Within hybrid DFT (HSE06), Zr2NiGeSi (C2/m, monoclinic) is found to have a theoretical energy gap of 0.0 eV.